[r²SCAN] CaAg₄Ga₂ in R3̄m, rhombohedral: ε1 at 633 nm = -19, optical dielectric constant (imaginary part, 633 nm) = 8.8
[GGA-PBEsol] magnesium orthotitanate in P3̄m1, trigonal, +3% shear strain between [1-100] and [0001]: strain energy Es = 1.275 meV per atom, shearing stress (τ) = 1.222 GPa
[r2SCAN+rVV10] Tl₂PtCl₆ (111) (Fm3̄m) with a CaF₂ (111) (Fm3̄m) overlayer: work of separation = 0.383 J/m2, minimum interfacial distance = 2.54 angstrom, interfacial dipole shift = -0.00534 eV
[r²SCAN] AgSnF₅ in C2/c, monoclinic, (110) face, top layer Ag, then F, from the bulk band edges: E_vac − E_CBM = 5.45 eV
[r2SCAN+rVV10] InSbSe, two-dimensional structure (remark: doubtful): valence band maximum below the vacuum level = 5.44 eV
[r²SCAN] Hf4RhIn in P4/mmm: 450 nm reflectance = 55 %, 550 nm reflectance = 54 %, 633 nm reflectance = 56 %, 650 nm reflectance = 55 %
[r2SCAN+rVV10] Tl2HfBr2Cl4 in C2/m: number of electrons in occupied 3p states per Cl atom = 5.4, barycentre of the filled part of the Cl 3p band referenced to the valence band edge Ev = -1.85 eV
[r2SCAN+rVV10] LaTbNBr3 in C2/m: main component Vzz of the EFG tensor at La = 10.0 ×10²¹ V/m², ηQ(La) = 0.95, magnitude of the La quadrupole coupling constant = 50.0 MHz, highest NQR transition frequency for La = 9.66 MHz, main component Vzz of the EFG tensor at N = 1.56 ×10²¹ V/m², ηQ(N) = 0.15
[MS-B86bl] HgZn₃STe₃ in P3m1, trigonal: heat of formation = -0.36 eV atom⁻¹
[HSE06 with spin–orbit coupling] LiIrSn₄ in I4/mcm, tetragonal, mobile holes (h⁺): Seebeck coefficient at 600 K and a carrier concentration of 1e+18 cm⁻³ = -19 μV/K, Seebeck coefficient at 600 K and a carrier concentration of 1e+19 cm⁻³ = -19 μV/K, Seebeck coefficient at 600 K and a carrier concentration of 1e+20 cm⁻³ = -14 μV/K, Seebeck coefficient at 600 K and a carrier concentration of 1e+21 cm⁻³ = 28 μV/K
[r2SCAN+rVV10] PbTiO₃ (100) (P4mm) with a WB (112) (I4₁/amd) overlayer: minimum interfacial distance = 1.43 angstrom, interfacial dipole shift = 0.98 eV
[r²SCAN] LiCd₂AlSe₄ in I4̄, tetragonal, Ga-for-Al substitution, 1 in 5: length of lattice vector a = 5.895 angstrom, unit-cell parameter c = 11.85 angstrom, average bond length at the dopant site (4 nearest neighbors) = 2.419 angstrom, change in cell volume per atom = 0.106 %
[LDA+SOC] Mn₃PtPdNi₇ in Pmmm, orthorhombic: D(E) averaged from about 0.4 eV below to about 0.4 eV above EF = 1.214 states/eV per atom, maximum atom-resolved spin moment = 3.075 μB, largest orbital moment magnitude on any atom = 0.031 μB
[r2SCAN+rVV10] Sn2HfSSe5 in P3m1: density = 6.089 g/cm^3, nearest-neighbor distance averaged over all atoms = 2.668 angstrom, length of lattice vector a = 3.778 angstrom, unit-cell parameter c = 18.59 angstrom, average distance from the Hf site to its 6 nearest neighbors = 2.625 angstrom
[r2SCAN+U] BaMn(AsO₄)₂ in C2/m, monoclinic, at 300 K: lattice component of thermal conductivity (κl) = 2.5 W/mK, isotopically pure κph = 2.5 W/mK, lattice contribution to the thermal conductivity with 100 nm grains = 2.1 W/mK, thermal diffusivity due to phonons = 1.1 mm²/s, isochoric volumetric heat capacity = 2.15 MJ/(m³ K), heat-capacity-weighted anharmonic phonon linewidth as a percentage of frequency = 3.3
[r²SCAN] Dy₂ReB₆ in Pbam, orthorhombic: Dy 5d projected DOS at the Fermi level (states/eV per Dy atom) = 0.15, Re 5d projected DOS at the Fermi level (states/eV per Re atom) = 0.79, B 2p projected DOS at the Fermi level (states/eV per B atom) = 0.082
[r²SCAN] Ba₂Pd₆InAl in C2/m, monoclinic: number of electrons in occupied 5p states per Ba atom = 6.0, DOS-weighted average of E − EF over occupied Ba 5p states = -13.47 eV, number of electrons in occupied 4d states per Pd atom = 9.5, DOS-weighted average of E − EF over occupied Pd 4d states = -2.66 eV, number of electrons in occupied 5s states per In atom = 1.3, DOS-weighted average of E − EF over occupied In 5s states = -5.84 eV
[r²SCAN] Ba₃Mg₈Zn₃ in Immm, orthorhombic: Bader volume averaged over Ba sites = 32.5 Å^3, Bader volume averaged over Mg sites = 21.7 Å^3, Bader volume averaged over Zn sites = 45.5 Å^3
[PBEsol with spin–orbit coupling] L12 ScIr₃: superconducting gap parameter Δ = 0.73 meV, spread in the pairing gap Δ = 33 %, λL = 45 nm, coherence length = 66 nm, electronic specific heat coefficient γ including electron-phonon enhancement = 19 mJ/(K² mol of formula units), spin-summed density of states at the Fermi energy = 1.19 per eV per atom
[r²SCAN] Ca₂YPt₉ in R3̄m, rhombohedral: 450 nm reflectance = 55 %, 550 nm reflectance = 62 %, 633 nm reflectance = 63 %, 650 nm reflectance = 64 %
[r2SCAN+rVV10] C₅FeTe₅ in C2/c, monoclinic: density = 4.132 g/cm^3, nearest-neighbor distance averaged over all atoms = 1.831 angstrom, length of lattice vector a = 13.81 angstrom, unit-cell edge length b = 7.986 angstrom, unit-cell parameter c = 12.38 angstrom, interaxial angle β in the conventional cell = 117.4 deg
[r²SCAN] BaSrZr2O6 in Cmmm: electron effective mass m* = 0.55 mₑ
[r²SCAN] GaAlO₃ in Pna2₁, orthorhombic: E above hull = 30 meV per atom, atomization energy per atom = 5.66 eV atom⁻¹, density = 5.04 g/cm^3
[HSE] zinc-blende ZnS, missing Zn atom: charge-state transition level (0/-2) referenced to the VBM = 0.94 eV, charge-state transition level (0/-2) under the CBM = 2.44 eV
[r²SCAN] MnOsGe in C2/m, monoclinic: density = 12.53 g/cm^3, decomposition energy (negative if stable) = 77 meV per atom, atomization energy per atom = 5.11 eV atom⁻¹, D(EF) = 0.31 per eV per atom
[r²SCAN] MnHf₂₉N₄₀ in C2/m, monoclinic: heat of formation = -1.81 eV atom⁻¹
[r²SCAN] Y₂Rh₂Ir₃B₄ in Fmmm, orthorhombic: bulk resistivity times mean free path along the axis where the product is largest = 29.0 ×10⁻¹⁶ Ω m²
[r2SCAN+U] BaNiF5 in P212121: magnitude of the Ni quadrupole coupling constant = 38.5 MHz, highest NQR transition frequency for Ni = 19.3 MHz
[r²SCAN] YSc₂AgN in P4/mmm, tetragonal: first-neighbor distance r(Sc–N) = 2.21 angstrom, first-neighbor distance r(Y–N) = 2.42 angstrom, first-neighbor distance r(Y–Ag) = 3.12 angstrom
[vdW-DF3-opt2] C10H2Br2O2S2 in C2/c: electron effective mass m* = 3.84 mₑ
[HSE] Na₃Cr₃MoO₈ in C2/m, monoclinic: calculated bandgap = 1.64 eV
[r²SCAN] MgZr₂TiN in P4/mmm, tetragonal: magnitude of the Zr quadrupole coupling constant = 49.9 MHz, highest NQR transition frequency for Zr = 14.9 MHz, main component Vzz of the EFG tensor at Ti = -10.1 ×10²¹ V/m², ηQ(Ti) = 0.00, magnitude of the Ti quadrupole coupling constant = 60.2 MHz, highest NQR transition frequency for Ti = 12.9 MHz